With r2SCAN, we obtain for Sc2NiGe (P21/m) a unit-cell volume (8 atoms) of 142.6 Å³.